Computed values

Ti5ReOs4 [R-3m]
functional: PBEsol
resistivity at 300 K of a square wire 8 nm wide: 21.2 μΩ cm